| Compound | Space group | System | Theory | Result |
|---|---|---|---|---|
| Li4Sr3Si2N6 | C2/m | - | the Bethe-Salpeter equation (on r2SCAN's bands) | S_1 exciton binding energy (BSE) 0.408 eV; energy separation from S_1 to the first bright excitonic state 0.000 meV; E(first non-dark singlet) − E(S_1) 0.000 meV; total oscillator strength density of the lowest-lying bright exciton 0.60 per nm³; polarization-maximized oscillator strength of the lowest bright excitonic transition 1.8 per nm³ |
| TlInSi2Se6 | P1 | gap: HSE06 | the Bethe-Salpeter equation (on r2SCAN's bands) | S_1 exciton binding energy (BSE) 0.287 eV; energy separation from S_1 to the first bright excitonic state 0.000 meV; E(first non-dark singlet) − E(S_1) 0.000 meV; singlet–triplet energy gap ΔE_ST 91.6 meV |
| ScVO4 | #13 | - | the Bethe-Salpeter equation (on r2SCAN's bands) | S_1 exciton binding energy (BSE) 0.666 eV; energy separation from S_1 to the first bright excitonic state 0.000 meV; total oscillator strength density of the lowest-lying bright exciton 0.17 per nm³; singlet–triplet energy gap ΔE_ST 114.6 meV |
| GeO2 | #140 | gap: G0W0 | the Bethe-Salpeter equation (on r2SCAN's bands) | S_1 exciton binding energy (BSE) 0.522 eV; energy separation from S_1 to the first bright excitonic state 0.000 meV; total oscillator strength density of the lowest-lying bright exciton 1.71 per nm³; polarization-maximized oscillator strength of the lowest bright excitonic transition 2.6 per nm³; singlet–triplet energy gap ΔE_ST 254.3 meV |